A (2 0 1)-oriented surface of LiCdInSe3 in P2_1, monoclinic was studied in r2SCAN+rVV10, where its E_surf equals 0.47 J/m².